Computed values

Crystal & Space group & Functional & Volume [Å³ per atom] \\
\hline
CsLa2CuSe3S & Cmcm & r2SCAN+rVV10 & 29.1 \\